Computed values

According to r²SCAN with HSE06 band edges, a S-site vacancy (VS) in Ga4CdP4S (space group R3m, #160) (in the growth that favours it most) (remark: further charges may be stable) has a formation energy with Fermi level in mid gap of 0.79 eV.
At the PET-MAD-S 1.6+D3(BJ) (machine-learned potential) level, MgGeAs2 (space group I-42d) (at 2 GPa) shows a lowest optical phonon at the zone centre (negative if imaginary) of 73.19 cm⁻¹.
At the HISS level, Sr4AsBiO (space group I4mm, #107) shows a calculated smallest direct gap of 1.997 eV.
At the r²SCAN+SOC level, hole transport in InAgBaF6 (space group P312, #149) (remark: The holes are so heavy that they may hop rather than move in bands, which the calculation assumes) shows a highest power factor over relaxation time (300 K) of 1.6 ×10¹⁰ W/(m K² s), a highest power factor over relaxation time (600 K) of 1.1 ×10¹⁰ W/(m K² s) and a highest power factor over relaxation time (900 K) of 0.80 ×10¹⁰ W/(m K² s).